formula	space group	method	result
orthorhombic Fe₂Ni	Cmme	PBEsol	unit cell volume (Z = 4) 130.1 Å³
rhombohedral CaCsSCl	R3m	LDA	unit cell volume (hexagonal axes) 340.5 Å³; number of formula units Z 3
orthorhombic Rb₂V₂HCl₅	Amm2	r²SCAN+U+rVV10	unit cell volume (40 atoms) 965.6 Å³; volume per atom 24.14 Å³
rhombohedral MgCd₄S₂Se₃	R3m	MS-PBEl	unit cell volume (hexagonal axes) 823.7 Å³; number of formula units Z 3
tetragonal MnTlAs	P4/nmm	r²SCAN+rVV10	unit cell volume (6 atoms) 141.7 Å³
hexagonal Pt₂Si	P6₃/mmc	PBEsol	unit cell volume 87.71 Å³; number of atoms in the cell 6
rhombohedral ZnFe₂HfO₆	R3	PBE	unit cell volume (hexagonal axes, 30 atoms) 330.4 Å³; volume per atom 11.01 Å³
monoclinic Al₄P₃As	Cm	PBE	unit cell volume 343.8 Å³; number of formula units Z 2; volume per atom 21.49 Å³
TaV5C3	C2/m	r²SCAN	unit cell volume (36 atoms) 416.9 Å³
rhombohedral CdHgZn₃S₅	R3m	Stillinger-Weber (force field)	unit cell volume (hexagonal axes) 652.2 Å³; number of formula units Z 3
InAlAsP	Pmm2	PBEsol	unit cell volume 96.09 Å³; number of formula units Z 1
trigonal In₃AsSb₂	P-3m1	PBEsol	unit cell volume 155.1 Å³; number of formula units Z 1